DFT results

formula  symmetry  system  experiment  theory  result
Ti₂Zn₂GaAl  P6̄m2  -  -  DFT (r2SCAN)  formation energy -0.4 eV/atom
Ta₅Nb₄W  P4/mmm  -  -  DFT (r2SCAN)  wavelength (dip in reflectance) 560 nm; reflectance (dip in reflectance) 45 %
cerium monophosphide  Fm3̄m  -  density = 5.56 g/cm³ (X-ray)  r²SCAN+rVV10  shear modulus 52.8 GPa; Young's modulus 125 GPa; Poisson ratio 0.18; density 5.55 g/cm³; hydrostatic bulk modulus 65.6 GPa; universal anisotropy index 0.84
Co₄P₄Se₃S  R3  at the lattice parameters of Rh₄P₄Se₃S  -  HLE16  electron effective mass 0.70 m_e
Ca₂LaO₂  R3̄m  -  -  r²SCAN+D3(BJ)  volume 19 Å³/atom
CoGe2  Cmce  +1.5% biaxial strain in the (001) plane  -  PET-OMat-S (machine-learned potential)  lowest optical phonon at the zone centre (negative if imaginary) 101.2 cm⁻¹
LuZnPO  R3̄m  -  -  TASK  hole mass (harmonic mean over directions) 0.374 m_e
Hf₂Ta₅Fe₆  R3̄m  -  -  DFT (r2SCAN)  states at Fermi level with spin-orbit coupling 0.77 per eV per atom; cohesive energy with spin-orbit coupling 6.04 eV/atom
BiInTa₂O₈  P1̄  -  -  DFT (r2SCAN)  elastic constant (C45) 3.0 GPa; elastic constant (C46) 4.2 GPa; elastic constant (C56) 2.4 GPa
Pd₃GaSb  P2₁/m  -  -  DFT (r2SCAN)  states at the Fermi level 0.31 per eV per atom
GaMoO₄F  P4/nmm  n-type conduction  -  r²SCAN with spin–orbit coupling  Seebeck coefficient at 600 K (doping 1e+18 per cm³) -716 μV/K; Seebeck coefficient at 600 K (doping 1e+19 per cm³) -517 μV/K; Seebeck coefficient at 600 K (doping 1e+20 per cm³) -320 μV/K; Seebeck coefficient at 600 K (doping 1e+21 per cm³) -135 μV/K
Sc₃CoRh₂  P4/mmm  -  -  DFT (r2SCAN)  magnetisation 0.046 T; spin polarisation at Fermi level 31 %